## LiCaSc2C4 in Immm
r2SCAN results
E_f: -0.3 eV/atom

## defect chalcopyrite CdGa2Te4 in I-4
r2SCAN+rVV10 results
ρ: 5.66 g/cm³
energy above the lowest-energy combination of other phases: -16 meV/atom
E_coh per atom: 2.93 eV/atom
experiment: density = 5.77 g/cm³ (defect chalcopyrite)

## LuNi2Ge2 in I4/mmm
PBE results
E_f: -0.6 eV/atom

## Pr2O2Te in I4/mmm
r2SCAN+rVV10 results
compression modulus: 79 GPa

## WSeTe in P63mc, -1.5% biaxial strain in the (0001) plane
LDA results
average volume per atom: 21 A^3/atom

## T2-Al2MgC2, +0.8% biaxial strain in the (11-20) plane
PBE+D3(BJ) results
remark: doubtful
hole eff. mass (directional harmonic avg.): 0.629 m_e

## SnCa2Se4 in Cmmm
HSE06 results
calculated direct band gap: 1.19 eV

## Cd3Pt in P4/mmm
r2SCAN results
magnetic moment: 0.0 μB/atom

## TiHfGeSi3 in C2, (100)-oriented surface, 4.3 Å film
PBE results
surface energy per unit area: 1.4 J m⁻²

## CrAsO4 in Cmcm
r2SCAN results
E_f: -1.8 eV/atom
experiment: CrAsO4 (phase not stated): formation enthalpy = -1062.1 kJ/mol (298.15 K)

## NaGa4 in I4/mmm
phonons alone in r2SCAN, at 300 K results
electron λ_mfp (300 K, r2SCAN): 13.8 nm

## Zn2CaSi2 in I4/mmm
PET-OMAD, Reuss's bound at 300 K, on a structure that the potential relaxed and DFT didn't results
MLFF Reuss bound on the bulk modulus at T = 300 K: 72.1 GPa

## RaCO3 in Pmmn
HSE06 results
calculated energy band gap: 6.6 eV

## AlYN2 in P3m1
r2SCAN results
hole eff. mass (directional harmonic avg.): 2.053 m_e

## ReVO4 in I41md
r2SCAN+U results
E_f: -2.1 eV/atom

## α-Ca, -1.5% biaxial strain in the (001) plane
PBEsol results
300 K lattice-scattering resistivity in the basal plane: 10.17 uOhm cm
phonon-limited resistivity along the c axis at 300 K: 10.28 uOhm cm
electron mean free path at 300 K: 15.50 nm
experiment: unstrained Ca (Fm-3m): resistivity = 3.43 μΩ cm (293 K), resistivity = 3.45 μΩ cm (given as electrical conductivity)

## La4Sb3P in Pm-3m
PBE results
average volume per atom: 33 A^3/atom

## BiSbSeTe2 in R3m, isolated sheet, 3 layers
PBE+D3(BJ) results
remark: doubtful
conduction band minimum below the vacuum level: 4.6 eV

## LaMgGeH in P4/nmm
HSE06 results
magnetic moment: 0.0 μB/atom

## WReO6 in Fm-3m
PBE results
ρ: 7.05 g/cm³
energy above the lowest-energy combination of other phases: 16 meV/atom
E_coh per atom: 6.28 eV/atom
density of states at the Fermi energy: 0.16 per eV per atom

## ScCsP2O7 in R3m
r2SCAN results
E_f: -2.8 eV/atom

## wurtzite ZnTe in P63mc, at 4.5 GPa
PBEsol results
remark: doubtful
directionally averaged linear coefficient of thermal expansion (CTE) at 300 K: 3.589 ppm/°C
α⊥c(300 K): 3.564 ppm/°C
experiment: ZnTe (F-43m) at ambient pressure: linear thermal expansion coefficient = 8.2 10⁻⁶/K (300 K), linear thermal expansion coefficient = 8.3 10⁻⁶/K

## In2Pb2Te3 in R-3m
r2SCAN+rVV10 results
ρ: 7.41 g/cm³
energy above the lowest-energy combination of other phases: 12 meV/atom
E_coh per atom: 3.11 eV/atom
density of states at the Fermi energy: 0.02 per eV per atom

## InLiNa2As2 in Ibam
r2SCAN+rVV10 results
average volume per atom: 22 A^3/atom